- PbCa2N2 [#139]: DFT-PBEsol (remark: doubtful) near-Fermi-level density of states (DOS, window half-width ≈ 0.2 eV) 0.246 states/eV per atom
- PtCo6Mn [#123], (100) biaxial strain, ε = +0.75%: DFT-r2SCAN near-Fermi-level density of states (DOS, window half-width ≈ 0.2 eV) 0.823 states/eV per atom, degree of spin polarisation around E_F -63.40 %, largest on-site spin moment 3.283 μ_B
- CsCl-type RuV: DFT-PBE near-Fermi-level density of states (DOS, window half-width ≈ 0.2 eV) 1.640 states/eV per atom, Fermi-surface average of v_F 2.948 10⁵ m/s
- Cu2SnSb [#187]: DFT-PBEsol near-Fermi-level density of states (DOS, window half-width ≈ 0.2 eV) 0.384 states/eV per atom, Fermi-surface average of v_F 8.456 10⁵ m/s, orientationally averaged unscreened plasma frequency 7.234 eV, intraband plasma frequency ω_p (E ∥ ab) 7.577 eV, ħω_p,c 6.493 eV, product of resistivity and electron mean free path, averaged over directions 9.836 10⁻¹⁶ Ω m²